First-principles data

Ca2ZnP2 (space group P63/mmc) by r2SCAN shifted to the HSE06 gap => ordinary-ray index of refraction at a wavelength of 589 nm 3.26, n (E ∥ c, λ = 589 nm) 4.64
Na3TlY2O6 (space group C2/m) by r2SCAN shifted to the HSE06 gap => RI (λ = 589 nm, ⊥ ab plane) 1.91, a-axis refractive index at 589 nm 2.04, index of refraction along b at a wavelength of 589 nm 2.04
Na2MgS2 (space group Ibam) by r2SCAN shifted to the HSE06 gap => a-axis refractive index at 589 nm 1.98, index of refraction along b at a wavelength of 589 nm 1.93, n (E ∥ c, λ = 589 nm) 2.00
CrSi4O10 (space group P-1) by r2SCAN+U shifted to the HSE06 gap => refractive index n at 38° from [100] (λ = 589 nm) 1.56, refractive index n at 14° from [010] (λ = 589 nm) 1.58, n (λ = 589 nm, E at 35° to c) 1.61
HgGaCl4 (space group P-1) by r2SCAN+rVV10 shifted to the HSE06 gap => index of refraction at 589 nm for light polarized almost perpendicular to the ac-plane 1.86, refractive index n at 35° from [100] (λ = 589 nm) 1.89, n (λ = 589 nm, E at 19° to c) 2.13
PtSO4 (space group I222) by r2SCAN+rVV10 shifted to the HSE06 gap => a-axis refractive index at 589 nm 1.86, index of refraction along b at a wavelength of 589 nm 1.78, n (E ∥ c, λ = 589 nm) 2.14
SrSi7N10 (space group Pc) by r2SCAN shifted to the HSE06 gap => n (λ = 589 nm, E at 27° to c) 1.97, index of refraction along b at a wavelength of 589 nm 1.97, refractive index n at 11° from [100] (λ = 589 nm) 1.99
Rb3GdSb2O6 (space group P-3m1) by r2SCAN shifted to the HSE06 gap => ordinary-ray index of refraction at a wavelength of 589 nm 1.94, n (E ∥ c, λ = 589 nm) 1.86
SnGe2Se3 (space group P3m1) by r2SCAN+rVV10 shifted to the HSE06 gap => ordinary-ray index of refraction at a wavelength of 589 nm 5.85, n (E ∥ c, λ = 589 nm) 5.46
K6Pb2O5 (space group P-1) by r2SCAN shifted to the HSE06 gap => refractive index n at 25° from [100] (λ = 589 nm) 1.95, refractive index n at 31° from [010] (λ = 589 nm) 2.00, n (λ = 589 nm, E at 29° to c) 2.02
Ba3La4O9 (space group R3) by r2SCAN shifted to the HSE06 gap => ordinary-ray index of refraction at a wavelength of 589 nm 1.98, n (E ∥ c, λ = 589 nm) 1.97
Cs3Rb2CuSb2 (space group R-3m) by r2SCAN+rVV10 shifted to the HSE06 gap => ordinary-ray index of refraction at a wavelength of 589 nm 3.09, n (E ∥ c, λ = 589 nm) 4.14
Zn2GaV3O11 (space group P-1) by r2SCAN shifted to the HSE06 gap => refractive index n at 33° from [100] (λ = 589 nm) 2.11, refractive index n at 42° from [010] (λ = 589 nm) 2.19, refractive index n at 49° from [010] (λ = 589 nm) 2.20
BaIr4In2Sn4 (space group I-42m) by r2SCAN shifted to the HSE06 gap + SOC => ordinary-ray index of refraction at a wavelength of 589 nm 4.75, n (E ∥ c, λ = 589 nm) 5.18
C26H26F6N8O6Si (space group P-1) by r2SCAN+rVV10 shifted to the HSE06 gap => refractive index n at 25° from [010] (λ = 589 nm) 1.64, refractive index n at 51° from [100] (λ = 589 nm) 1.76, n (λ = 589 nm, E at 29° to c) 2.23
C10H8Br2CuN2 (space group C2/c) by r2SCAN+rVV10 shifted to the HSE06 gap => n (λ = 589 nm, E at 30° to c) 1.66, index of refraction along b at a wavelength of 589 nm 2.04, refractive index n at 49° from [100] (λ = 589 nm) 2.18